{"compound": "FeTaSi", "space_group": "No. 62", "method": "PET-OMat-S (machine-learned potential)", "unit cell volume (Z = 4) [Å³]": 161.2, "volume per atom [Å³]": 13.43}
{"compound": "TaNbWC3", "space_group": "Imm2", "method": "MACE-MPA-0 (machine-learned potential)", "unit cell volume [Å³]": 132.7, "number of atoms in the cell": 12, "volume per atom [Å³]": 11.06}
{"compound": "Sc3BN4", "space_group": "No. 156", "method": "LDA", "unit cell volume [Å³]": 95.73, "number of formula units Z": 1, "volume per atom [Å³]": 11.97}
{"compound": "magnesium orthogermanate", "space_group": "No. 70", "method": "rigid-ion Morse (force field)", "unit cell volume (Z = 8) [Å³]": 659.2}
{"compound": "Al5Ti3", "space_group": "No. 47", "method": "r2SCAN", "unit cell volume [Å³]": 126.6, "number of atoms in the cell": 8}
{"compound": "Ru2SrGe2", "space_group": "No. 139", "method": "vdW-DF2", "unit cell volume [Å³]": 213.3, "number of atoms in the cell": 10}
{"compound": "Cr2AgSe4", "space_group": "No. 227", "method": "r2SCAN", "unit cell volume [Å³]": 1216, "number of atoms in the cell": 56}
{"compound": "antimony arsenide", "space_group": "No. 221", "method": "r2SCAN", "unit cell volume (Z = 1) [Å³]": 45.45, "volume per atom [Å³]": 22.73}
{"compound": "Na4TlIn3O8", "space_group": "R-3m", "method": "r2SCAN", "unit cell volume (hexagonal axes) [Å³]": 606.7, "number of atoms in the cell": 48, "volume per atom [Å³]": 12.64}
{"compound": "BiAgO2", "space_group": "No. 99", "method": "PET-OMAD-S (machine-learned potential)", "unit cell volume (Z = 1) [Å³]": 60.07, "volume per atom [Å³]": 15.02}
{"compound": "Cu3Ir2Hf4", "space_group": "No. 164", "method": "r2SCAN", "unit cell volume [Å³]": 152.7, "number of formula units Z": 1}
{"compound": "UCuCsTe3", "space_group": "No. 63", "method": "r2SCAN+rVV10", "unit cell volume (24 atoms) [Å³]": 832.8}
{"compound": "Ba4Pa3VO12", "space_group": "Im-3m", "method": "r2SCAN", "unit cell volume (40 atoms) [Å³]": 667.6}
{"compound": "RbPbCl3", "space_group": "I4/mcm", "method": "PBEsol", "unit cell volume (Z = 4) [Å³]": 663.6}
{"compound": "V2Ti4O9", "space_group": "No. 9", "method": "r2SCAN+U", "unit cell volume (60 atoms) [Å³]": 633.6, "volume per atom [Å³]": 10.56}
{"compound": "WMoN2", "space_group": "Pmm2", "method": "PBEsol", "unit cell volume (4 atoms) [Å³]": 40.07}
{"compound": "BiSbOSe2", "space_group": "Cmc21", "method": "PBEsol", "unit cell volume [Å³]": 459.0, "number of formula units Z": 4}
{"compound": "V2BeO6", "space_group": "No. 139", "method": "PBEsol", "unit cell volume [Å³]": 816.5, "number of atoms in the cell": 36}
{"compound": "Mg6S2Te3Se", "space_group": "No. 1", "method": "SevenNet-l3i5+D3(BJ) (machine-learned potential)", "unit cell volume (Z = 1) [Å³]": 331.8, "volume per atom [Å³]": 27.65}
{"compound": "Ca2SrSi2O7", "space_group": "No. 139", "method": "r2SCAN", "unit cell volume (Z = 2) [Å³]": 247.0, "volume per atom [Å³]": 10.29}
{"compound": "RhNaS2", "space_group": "No. 166", "method": "r2SCAN+rVV10", "unit cell volume (hexagonal axes, 12 atoms) [Å³]": 208.0}
{"compound": "Hg3Te2I2", "space_group": "No. 199", "method": "r2SCAN+D4", "unit cell volume [Å³]": 1017, "number of atoms in the cell": 28}
{"compound": "GeSiO4", "space_group": "No. 113", "method": "PBE", "unit cell volume [Å³]": 106.4, "number of atoms in the cell": 12}
{"compound": "zinc indium telluride", "space_group": "No. 82", "method": "r2SCAN+rVV10", "unit cell volume [Å³]": 467.6, "number of atoms in the cell": 14}
{"compound": "infinite-layer FeCaO2", "space_group": "No. 123", "method": "WC", "unit cell volume (4 atoms) [Å³]": 45.85, "volume per atom [Å³]": 11.46}
{"compound": "BaPbTi2O6", "space_group": "Fm-3m", "method": "PBE", "unit cell volume (Z = 4) [Å³]": 511.2}
{"compound": "zinc-blende copper monochloride", "space_group": "No. 216", "method": "LAK", "unit cell volume [Å³]": 164.0, "number of atoms in the cell": 8, "volume per atom [Å³]": 20.50}
{"compound": "SrMo2O4(AsO4)2", "space_group": "P21/c", "method": "HSE06", "unit cell volume (34 atoms) [Å³]": 482.1}
{"compound": "Pt7V", "space_group": "No. 139", "method": "MEAM (force field)", "unit cell volume (Z = 2) [Å³]": 236.3}
{"compound": "B2NAs", "space_group": "No. 156", "method": "GFN1-xTB (tight binding)", "unit cell volume [Å³]": 39.05, "number of formula units Z": 1}
{"compound": "PbNi3", "space_group": "No. 221", "method": "HISS", "unit cell volume (Z = 1) [Å³]": 52.16}
{"compound": "hexagonal cadmium(II) telluride", "method": "AM05", "unit cell volume (Z = 2) [Å³]": 139.5, "volume per atom [Å³]": 34.88}